Calculated properties

According to r2SCAN+D3, amorphous Ge38As5Se49S8 (remark: a learned potential made the glass) has a ΔE_form of -0.162 eV per atom.
At the r2SCAN+rVV10 with HSE06 band edges level, a Cl-on-Se substitution in CsAs₂Se₃ (Pnma, No. 62) (4c position, (x, y, z) = (0.09, 0.25, 0.59), growth chemical potentials minimizing the defect's E_form) shows a ΔEf(q = +1) with the Fermi energy at the VBM of 0.03 eV, a ΔEf(q = 0) with the Fermi energy at the VBM of 1.19 eV and a ΔEf(q = -1) with the Fermi energy at the VBM of 2.47 eV.